Computed values

Q: What does PBEsol on HSE06 bands+SOC give for cubic ScPdAs in F$\bar{4}$3m, #216?
A: The one-third of the trace of the electron mobility tensor at room temperature is 70.13 cm² V⁻¹ s⁻¹ and the μ$_{p}$ at room temperature (isotropic average) is 943.4 cm² V⁻¹ s⁻¹.